Simulation summary

AuIrNi [P4/nmm, no. 129] / r2SCAN meta-GGA / average Ni Bader charge 0.33 e / average Ir Bader charge -0.15 e / average Au Bader charge -0.18 e